According to r2SCAN+U+rVV10, NiO2 (space group Pnma) has a hole mass in the lightest direction of 1.80 mₑ, a hole mass in the heaviest direction of 6.02 mₑ, a distance from the holes' edge to the other spin's of 0.00 eV and a holes' distance to the next band at their edge of 0.34 eV.